First-principles data

compound, symmetry, system, functional, remark, result
Ir3Au2In8, Cmmm, 193Ir Mössbauer spectrum, r²SCAN, -, mean IS (vs. metallic Ir) -1.08 mm/s
ThNCl, "P4/nmm, No. 129", positive charge carriers (holes), r²SCAN + SOC, -, thermopower S with 1e+18 carriers/cm³ at 600 K 770 μV/K; thermopower S with 1e+19 carriers/cm³ at 600 K 571 μV/K; thermopower S with 1e+20 carriers/cm³ at 600 K 373 μV/K; thermopower S with 1e+21 carriers/cm³ at 600 K 178 μV/K
Ba5CaTe6, "C2/m, No. 12", "(131)-oriented surface, Te termination above Ba5CaTe4, from the bulk band edges", r²SCAN+rVV10, -, surface electron affinity (EA) 2.68 eV
Cs2CuPuI6, "C2/m, No. 12", -, r²SCAN+U, -, principal component of the electric field gradient at the cesium site -1.42 ×10²¹ V/m²; cesium electric field gradient (EFG) asymmetry parameter 0.75; Cs quadrupolar coupling magnitude 0.118 MHz; highest zero-field quadrupole resonance frequency of the Cs nuclei 0.024 MHz; principal component of the electric field gradient at the copper site -6.62 ×10²¹ V/m²; copper electric field gradient (EFG) asymmetry parameter 0.37
CaPd2Al, Pmmn, -, r²SCAN+rVV10, doubtful: it includes the strain energy of another functional's geometry, E_form -0.76 eV/atom
Sr2HgAsP, "Cmc21, No. 36", -, HSE06, -, calculated bandgap energy 0.84 eV
(BF3)(PF3), "P213, No. 198", -, HSE06, -, calculated minimum direct band gap 7.70 eV
monoclinic FeNbO4, P2/c, at 300 K, r²SCAN+U, -, phonon frequency at 50% of cumulative κ_lat (grain size 100 nm) 113 1/cm; phonon frequency at 90% of cumulative κ_lat (grain size 100 nm) 306 1/cm
RuCoNiAl3, P4mm, -2% biaxial strain in the (001) plane, r²SCAN, -, length of lattice vector a 2.870 Å; unit-cell edge length c 8.643 Å; mass per unit volume 6.990 g/cm^3; average nearest-neighbor distance 2.475 Å; shortest Al nearest-neighbour distance 2.441 Å; longest Al–X distance (X = first-shell neighbor) 2.981 Å
Y8RhPt5, "I-4, No. 82", -, r²SCAN, -, shear modulus G 18.0 GPa; Young's modulus (Y) 50.5 GPa; negative ratio of transverse to axial strain 0.40; mass per unit volume 9.05 g/cm^3; hydrostatic bulk modulus 87.7 GPa; AU 3.0
K4Au2BiAs, "Amm2, No. 38", -, r²SCAN+rVV10, -, As quadrupolar coupling magnitude 76.9 MHz; highest zero-field quadrupole resonance frequency of the As nuclei 38.8 MHz
FeCo3Al2, "P4/mmm, No. 123", uniaxial [001] strain of +0.5%, GGA-PBEsol, -, length of lattice vector a 2.819 Å; unit-cell edge length c 8.480 Å; mass per unit volume 7.060 g/cm^3; average nearest-neighbor distance 2.430 Å; shortest Al nearest-neighbour distance 2.451 Å; longest Al–X distance (X = first-shell neighbor) 2.472 Å
NiRhPdPt, I-4m2, -, r²SCAN, -, logarithmic derivative of the magnetic moment with respect to volume 1.04; hydrostatic bulk modulus 224 GPa
BaGd2ZnO5, "Pnma, No. 62", calculated at 600 K, r²SCAN, -, lattice contribution to the thermal conductivity 1.7 W/(m·K); lattice contribution to thermal conductivity in the isotopically pure limit 1.7 W/(m·K); lattice thermal conductivity including grain-boundary scattering (100 nm grains) 1.6 W/(m·K); lattice thermal diffusivity αL 0.63 mm²/s; isochoric volumetric heat capacity 2.78 MJ/(m³ K); heat-capacity-weighted anharmonic linewidth-to-frequency ratio in percent 7.9
Ca4Sb2S, "I-42d, No. 122", positive charge carriers (holes), HSE06 + SOC, -, thermopower S with 1e+18 carriers/cm³ at 300 K 374 μV/K; thermopower S with 1e+19 carriers/cm³ at 300 K 191 μV/K; thermopower S with 1e+20 carriers/cm³ at 300 K 79 μV/K; thermopower S with 1e+21 carriers/cm³ at 300 K 26 μV/K
InCu3O2, "Cmce, No. 64", "(110)-oriented surface, film thickness 4.6 Å", vdW-DF-cx, -, surface electron affinity (EA) 3.52 eV